r²SCAN run on Nb3Sb on diamond(001) finished: interfacial energy = 3.79 J m-2
r²SCAN run on PdSn3/3C-SiC(001) Schottky junction finished: interfacial energy = 1.26 J m-2
r²SCAN run on WC/GaSb(001) Schottky junction finished: interfacial energy = 2.53 J m-2
r²SCAN run on Ni2Ga3/In2AsP(001) Schottky junction finished: interfacial energy = 1.09 J m-2
r²SCAN run on Lu3Si5 on Si(110), with segregated Y finished: interfacial energy = 0.01 J m-2
r²SCAN run on TiB/diamond(111) Schottky junction finished: interfacial energy = 2.82 J m-2
r²SCAN run on HfGe on Ge(001) finished: interfacial energy = 1.41 J m-2
r²SCAN run on Ru2Si on InAs(001) finished: interfacial energy = 1.23 J m-2
r²SCAN run on NbGe2/AlGaSb2(001) Schottky junction finished: interfacial energy = 1.26 J m-2
r²SCAN run on Sc3Si5/Si(001) Schottky junction, with segregated In finished: interfacial energy = 0.95 J m-2
r²SCAN run on HfZn2/F-terminated diamond(001) Schottky junction finished: interfacial energy = -2.24 J m-2
r²SCAN run on Sn/AlAs(001) Schottky junction finished: interfacial energy = 0.53 J m-2